First-principles data

Task: estimate the r2SCAN with HSE06 band edges result for a substitutional Fe impurity at the Sn site in γ-Sn3N4 (Wyckoff position 16d at (0.5, 0.5, 0.5), chemical potentials set by the host's decomposition phases) (remark: further charges may be stable).
Answer: E_form at the VBM (q = +1) 0.49 eV, E_form at the VBM (q = 0) 1.35 eV and E_form at the VBM (q = -1) 3.24 eV

Q: What does r2SCAN with HSE06 band edges give for the Mg self-interstitial in wolframite-type MgMoO4 (Δμ at the growth limit of lowest defect ΔH_f) (remark: further charges may be stable)?
A: The E_form at the VBM (q = +2) is -4.72 eV and the E_form at the VBM (q = +1) is -1.94 eV.